First-principles data

Bi$_2$NiCoO$_6$ in No. 107 | r²SCAN+U | volume of the conventional unit cell (Z = 2): 251.2 Å³
Lu$_4$Sc$_2$RhO$_{12}$ in No. 1 | MACE-MPA-0 (machine-learned potential) | cell volume V: 236.0 Å³ | number of atoms in the cell: 19
Y$_4$AuAl$_{12}$ in No. 229 | DFT-r2SCAN | cell volume V: 648.0 Å³ | number of atoms in the cell: 34
SrIn$_2$ in No. 141 | vdW-DF-C09 | unit cell volume (12 atoms): 378.6 Å³
CsCl-type cobalt aluminide | DFT-r2SCAN | unit cell volume (2 atoms): 22.64 Å³
CsAlAs$_4$ in No. 62 | DFT-HSE06 | unit cell volume: 679.9 Å³ | number of atoms in the cell: 24
MnFeCo$_3$Pd$_3$ in No. 12 | MACE-MPA-0 (machine-learned potential) | conventional cell volume: 213.4 Å³ | number of atoms in the cell: 16
V$_3$Ta$_4$ in No. 148 | DFT-r2SCAN | unit cell volume (hexagonal axes): 677.2 Å³ | number of atoms in the cell: 42
InGa4AlN6 in P3m1 | DFT-PBEsol | volume of the unit cell (Z = 1): 142.4 Å³
Ba$_2$YTaO$_6$ (barium yttrium tantalate) in No. 225 | HSE06+D3 | unit cell volume: 587.2 Å³ | number of atoms in the cell: 40
Pd$_2$Pt$_3$In$_2$ in No. 12 | DFT-r2SCAN | conventional cell volume: 229.9 Å³ | number of atoms in the cell: 14
Ba$_3$GaO in No. 221 | MACE-MPA-0 (machine-learned potential) | volume of the unit cell (5 atoms): 163.7 Å³
Mg$_4$HgSTe$_4$ in No. 160 | MS0 | unit cell volume (hexagonal axes): 948.6 Å³ | number of atoms in the cell: 30 | volume per atom: 31.62 Å³
ZnIn5 in R32 | MACE-MPA-0 (machine-learned potential) | unit cell volume (hexagonal axes, Z = 3): 458.8 Å³
La$_2$Ru$_2$Al$_3$ in No. 12 | DFT-r2SCAN | volume of the conventional unit cell: 290.9 Å³ | number of formula units Z: 2
Bi$_4$O$_3$(BO$_3$)$_2$ in No. 14 | DFT-r2SCAN | volume of the unit cell: 819.0 Å³ | number of atoms in the cell: 60